Simulation summary

FePd2ZnP in P4/nmm, double counting: fixed, bands: pbesol, kelvin: 600 / PBEsol+DMFT at 600 K with a fixed double counting, paramagnetic / energy gap from paramagnetic DMFT: 0.0 eV / DFT+DMFT mass enhancement factor: 1.59 / Sommerfeld constant per formula unit calculated within DMFT: 8.8 mJ/(mol K²) / DMFT long-time local moment along one axis in the paramagnetic state, maximum over sites: 0.67 μB / largest single-axis instantaneous local moment from dynamical mean-field theory: 1.90 μB
Zn9Ni2Ba in I4_1/amd / r2SCAN+DMFT at 600 K with a fixed double counting, paramagnetic / energy gap from paramagnetic DMFT: 0.0 eV / DFT+DMFT mass enhancement factor: 1.10 / Sommerfeld constant per formula unit calculated within DMFT: 16.8 mJ/(mol K²) / largest single-axis instantaneous local moment from dynamical mean-field theory: 0.85 μB / DMFT long-time local moment along one axis in the paramagnetic state, maximum over sites: 0.00 μB
Ga7Ni2Y3 in Cmmm / r2SCAN+DMFT at 600 K with a fixed double counting, paramagnetic / energy gap from paramagnetic DMFT: 0.0 eV / DFT+DMFT mass enhancement factor: 1.10 / Sommerfeld constant per formula unit calculated within DMFT: 13.2 mJ/(mol K²) / largest single-axis instantaneous local moment from dynamical mean-field theory: 1.00 μB / DMFT long-time local moment along one axis in the paramagnetic state, maximum over sites: 0.00 μB
VCo2Ni in R-3m / PBEsol+DMFT at 600 K with a fixed double counting, paramagnetic / energy gap from paramagnetic DMFT: 0.0 eV / DFT+DMFT mass enhancement factor: 1.57 / Sommerfeld constant per formula unit calculated within DMFT: 15.6 mJ/(mol K²) / largest single-axis instantaneous local moment from dynamical mean-field theory: 1.88 μB / DMFT long-time local moment along one axis in the paramagnetic state, maximum over sites: 0.20 μB
SmCr2Si2 in P4/mmm / r2SCAN+DMFT at 600 K with a fixed double counting, paramagnetic (remark: 4f levels left out; 4f moments left out) / energy gap from paramagnetic DMFT: 0.0 eV / instantaneous on-site magnetic moment m_inst (DMFT): 3.39 μB / DMFT persistent local moment: 3.03 μB
V8CuO20 in P2/m, double counting: following, bands: pbesol, kelvin: 600 / PBEsol+DMFT at 600 K, paramagnetic / energy gap from paramagnetic DMFT: 0.0 eV / DFT+DMFT mass enhancement factor: 1.43 / Sommerfeld constant per formula unit calculated within DMFT: 34.7 mJ/(mol K²) / DMFT long-time local moment along one axis in the paramagnetic state, maximum over sites: 0.42 μB / largest single-axis instantaneous local moment from dynamical mean-field theory: 1.55 μB
VCo3Be2 in P-3m1, double counting: fixed, bands: r2scan, kelvin: 600 / r2SCAN+DMFT at 600 K with a fixed double counting, paramagnetic / energy gap from paramagnetic DMFT: 0.0 eV / DFT+DMFT mass enhancement factor: 1.26 / Sommerfeld constant per formula unit calculated within DMFT: 3.3 mJ/(mol K²) / DMFT long-time local moment along one axis in the paramagnetic state, maximum over sites: 0.06 μB / largest single-axis instantaneous local moment from dynamical mean-field theory: 1.75 μB
V3Te in Pm-3n / PBEsol+DMFT at 600 K with a fixed double counting, paramagnetic / energy gap from paramagnetic DMFT: 0.0 eV / DFT+DMFT mass enhancement factor: 1.28 / Sommerfeld constant per formula unit calculated within DMFT: 8.1 mJ/(mol K²) / instantaneous on-site magnetic moment m_inst (DMFT): 1.9 μB / DMFT persistent local moment: 0.15 μB
Al2FeCr in Fm-3m, double counting: fixed, bands: pbesol, kelvin: 600 / PBEsol+DMFT at 600 K with a fixed double counting, paramagnetic / energy gap from paramagnetic DMFT: 0.0 eV / DMFT persistent local moment: 2.89 μB / instantaneous on-site magnetic moment m_inst (DMFT): 3.23 μB
Mn2MoC in C222_1, double counting: fixed, bands: r2scan, kelvin: 600 / r2SCAN+DMFT at 600 K with a fixed double counting, paramagnetic / energy gap from paramagnetic DMFT: 0.0 eV / DMFT long-time local moment along one axis in the paramagnetic state, maximum over sites: 1.34 μB / largest single-axis instantaneous local moment from dynamical mean-field theory: 2.39 μB
Ru3Mn in P6_3/mmc, double counting: fixed, bands: pbesol, kelvin: 300 / PBEsol+DMFT at 300 K with a fixed double counting, paramagnetic / energy gap from paramagnetic DMFT: 0.0 eV / DFT+DMFT mass enhancement factor: 1.61 / Sommerfeld constant per formula unit calculated within DMFT: 15.9 mJ/(mol K²) / DMFT long-time local moment along one axis in the paramagnetic state, maximum over sites: 0.59 μB / largest single-axis instantaneous local moment from dynamical mean-field theory: 2.40 μB
Pd11CoTi3Sc in Amm2, double counting: fixed, bands: pbesol, kelvin: 300 / PBEsol+DMFT at 300 K with a fixed double counting, paramagnetic / energy gap from paramagnetic DMFT: 0.0 eV / DFT+DMFT mass enhancement factor: 2.37 / Sommerfeld constant per formula unit calculated within DMFT: 64.8 mJ/(mol K²) / DMFT long-time local moment along one axis in the paramagnetic state, maximum over sites: 0.92 μB / largest single-axis instantaneous local moment from dynamical mean-field theory: 1.64 μB